DFT results

We ran r2SCAN on LaCdPO in R-3m, rhombohedral and found that its volume of the unit cell (hexagonal axes, Z = 6) is 490.1 Å³ and its volume per atom is 20.42 Å³.
We ran LDA on HfZr3Si4 in Pm, monoclinic and found that its volume of the unit cell is 270.0 Å³ and its number of atoms in the cell is 16.
When LaO3 in Cmcm, orthorhombic is calculated with SG4, the volume of the unit cell (16 atoms) is 209.5 Å³.
We ran PBE+U on CoF3 in C2/c, monoclinic and found that its volume of the unit cell (Z = 4) is 213.0 Å³.
We ran r2SCAN on TiMnSn in P6_3/mmc, hexagonal and found that its volume of the unit cell (Z = 2) is 105.8 Å³.
When IrAu2Zn6 in C2/m, monoclinic is calculated with SevenNet-l3i5 (machine-learned potential), the volume of the unit cell (Z = 2) is 273.7 Å³.
When La3Pt4Ga2 in C2/m, monoclinic is calculated with r2SCAN, the volume of the unit cell (18 atoms) is 401.4 Å³.
We ran r2SCAN on Fe4Al2GeSi in P1, triclinic and found that its volume of the unit cell is 98.32 Å³ and its number of formula units Z is 1.
When TaNbGe2Si2 in Amm2, orthorhombic is calculated with PET-MAD-S 1.6 (machine-learned potential), the volume of the unit cell is 183.4 Å³ and the number of formula units Z is 2.
We ran PET-OMat-S (machine-learned potential) on V6Mo3Ti2Cr in Immm, orthorhombic and found that its volume of the unit cell (Z = 2) is 344.2 Å³.
When Mg4CuAg3Sb4 in I-4m2, tetragonal is calculated with r2SCANh, the volume of the unit cell (Z = 4) is 1037 Å³.
When Pt5Cu in C2/m, monoclinic is calculated with r2SCAN, the volume of the unit cell (12 atoms) is 176.9 Å³.
We ran ωB97X on MgSiSbAs in I2_12_12_1, orthorhombic and found that its volume of the unit cell is 425.8 Å³ and its number of formula units Z is 4.
When PdCu4In in Cmmm, orthorhombic is calculated with SG4, the volume of the unit cell (Z = 2) is 161.9 Å³.
When Ti5Ga3 in Cmmm, orthorhombic is calculated with HSE06, the volume of the unit cell (Z = 2) is 253.7 Å³.
We ran r2SCAN on tetragonal Zn3P2 and found that its volume of the unit cell is 730.5 Å³ and its number of formula units Z is 8.
We ran r2SCAN+rVV10 on Ag2CuSbO4 in P1, triclinic and found that its volume of the unit cell (Z = 9) is 954.7 Å³ and its volume per atom is 13.26 Å³.
We ran PET-OMAD-S (machine-learned potential) on MgO in P4_2/mnm, tetragonal and found that its volume of the unit cell is 99.70 Å³ and its number of formula units Z is 4.
When W2Mo2S3Se5 in P3m1, trigonal is calculated with GFN1-xTB (tight binding), the volume of the unit cell is 222.7 Å³ and the number of formula units Z is 1.
When AuSb4P5 in P2 is calculated with r2SCAN+rVV10, the volume of the unit cell (Z = 8) is 2006 Å³.
We ran r2SCAN on PbSnO3 in P4/mbm, tetragonal and found that its volume of the unit cell is 135.4 Å³ and its number of atoms in the cell is 10.
When Sc2IrGa in Fm-3m, cubic is calculated with PBEsol, the volume of the unit cell (16 atoms) is 275.0 Å³.
We ran r2SCAN+U on Tl2NiGeO5 in P-1, triclinic and found that its volume of the unit cell (Z = 4) is 515.9 Å³ and its volume per atom is 14.33 Å³.
When Pb2AsTaO6 in Fm-3m, cubic is calculated with SevenNet-l3i5 (machine-learned potential), the volume of the unit cell is 563.9 Å³ and the number of formula units Z is 4.